First-principles data

| Crystal | Symmetry | Theory | Volume of the conventional unit cell [Å³] | Number of formula units Z | Volume per atom [Å³] |
|---|---|---|---|---|---|
| ScCuO₂ | C2/m, No. 12 | r2SCAN meta-GGA | 102.6 | 2 | 12.83 |
| Ta₅Mo | C2/m, No. 12 | HSE06 hybrid DFT | 211.6 | 2 | 17.63 |